Task: estimate the GFN1-xTB (tight binding) result for Al4As3Sb [Pm, No. 6].
Answer: volume per atom 22.5 A^3/atom

Task: estimate the r2SCAN result for K3VO(CO3)(O2)2 [Cm, No. 8] (T = 300 K).
Answer: κ_L along a in a single 100 nm grain 0.69 W/mK, lattice thermal conductivity κ_L of an individual 100 nm crystallite along the b axis 0.81 W/mK and lattice contribution to the thermal conductivity along c within one grain of size 100 nm 0.87 W/mK

Q: What does r2SCAN give for CaLaPd2Al4 [Amm2, No. 38]?
A: The ρλ along the worst axis is 22.5 ×10⁻¹⁶ Ω m².

Task: estimate the rMS-RPBEl result for W2AlInS8 [C2/m, No. 12] (ordering with C2/m symmetry, 100% of pairs unlike) (remark: doubtful: it includes the strain energy of another functional's geometry).
Answer: energy per atom referenced to the Cm atomic arrangement -3.375 meV/atom